a-Zr$_{0.9}$Sc$_{0.1}$O$_{1.19}$N$_{0.51}$ gate dielectric on GaN by r2SCAN with hybrid band edges (remark: a learned potential made the glass) → valence band offset of the semiconductor with respect to the insulator 0.136 eV
P63/mmc Pr(0001) on Pnma SnS(100) by r2SCAN+rVV10 with HSE06 band edges (remark: this method failed a lab check: a barrier's change between two metals on one substrate; 4f levels left out) → p-type Schottky barrier 1.10 eV
a-Y$_{0.9}$Ga$_{0.1}$O$_{1.5}$ gate dielectric on 4H-SiC by r2SCAN with hybrid band edges (remark: a learned potential made the glass) → valence band offset of the semiconductor with respect to the insulator 2.67 eV
NiTl deposited on a-HfSiO$_4$ by r2SCAN with HSE06 band edges (remark: a learned potential made the glass; doubtful) → p-type Schottky barrier 4.729 eV